formula, space group, case, functional, remark, result
NaLi2AgI4, I-42m, -, r²SCAN, -, lattice constant a 6.626 Å; lattice constant c 13.21 Å; density 3.737 g/cm³; mean distance to the nearest neighbour 2.831 Å
LiTaO3, Pnma, Ni on Li's site, r2SCAN with HSE06 band edges, further charges may be stable, zero phonon line (electron capture at charge +2) 2.69 eV; relaxation energy (electron capture at charge +2) 1.03 eV; mean phonon energy (electron capture at charge +2) 77 meV; lower bound on the Huang Rhys factor (electron capture at charge +2) 13.4; classical barrier to nonradiative capture (electron capture at charge +2) 0.67 eV; emission peak if radiative (electron capture at charge +2) 1.66 eV
TlMn(SeO₄)₂, "C2/m, No. 12", -, r²SCAN, -, energy above hull 68 meV/atom; cohesive energy 3.78 eV/atom; density 4.75 g/cm³; formation energy with spin-orbit coupling -1.002 eV/atom
PdCuAu₁₄, "P4/mmm, No. 123", -, r²SCAN, -, states at the Fermi level per eV per atom of its element (Pd 4d) 0.34; states at the Fermi level per eV per atom of its element (Cu 3d) 0.086; states at the Fermi level per eV per atom of its element (Au 5d) 0.085
Sr4MnN4, P-1, -, r²SCAN, -, volume 19.1 Å³ per atom
FeW(PO₄)₂, "P2₁/m, No. 11", -, r2SCAN+U, -, volume 12.0 Å³ per atom
SiTe₂, "Fd3̄m, No. 227", -, GGA-PBEsol, -, volume 25.7 Å³ per atom
CaY₂Te₄, "Pnma, No. 62", (010) slab, r2SCAN+rVV10, -, surface energy 0.49 J/m²
NbVO₅, "Pnma, No. 62", -, DD-r2SCANH with spin-orbit coupling, -, calculated band gap 3.94 eV
MgTiAu₄, -, "film, in (010) orientation,, film thickness ca. 9 Å, Miller indices {001} in the underlying tetragonal lattice, Cu substitution at the outermost Au positions", r²SCAN, doubtful, work function 4.51 eV
ScH2 on O-terminated diamond(001), -, -, r²SCAN, -, interface energy -6.87 J/m²
ordered Hg₀.₅Zn₀.₅Se, "I4̄2d, No. 122", "point defect Ni_Zn, in the growth regime where the defect forms most readily", r2SCAN+rVV10 with HSE06 band edges, -, formation energy with Fermi level at valence band top (charge +1) 0.26 eV; formation energy with Fermi level at valence band top (charge 0) 0.48 eV; formation energy with Fermi level at valence band top (charge -1) 1.78 eV